r²SCAN+rVV10 gives YWB4 (yttrium tungsten boride) in Pbam, no. 55 a net magnetic moment of 0.00 μB per formula unit.
DFT-r2SCAN gives MnFe2P2 (manganese iron phosphide) in I4/mmm, no. 139 a net magnetic moment of 3.73 μB per formula unit.
DFT-r2SCAN predicts that Hf2Zr4Pb2SnC4 in P-6m2 has a net magnetic moment of 0.00 μB per formula unit.
DFT-r2SCAN gives Zr5Zn3 intermetallic in I4/mcm, no. 140 a net magnetic moment of 3.2 μB per formula unit.
r²SCAN+D4 predicts that Sc6TaTe7I7 in P3, no. 143 has a net magnetic moment of 0.00 μB per formula unit.
DFT-r2SCAN predicts that Sr3(BO3)As in P63/mmc, no. 194 has a net magnetic moment of 0.00 μB per formula unit.
r²SCAN+rVV10 gives Y2MnCo intermetallic in R3m, no. 160 a net magnetic moment of 0.00 μB per formula unit.
DFT-HSE06 gives Zn3Sn2O7 (zinc tin oxide) in Cmc21, no. 36 a net magnetic moment of 0.00 μB per formula unit.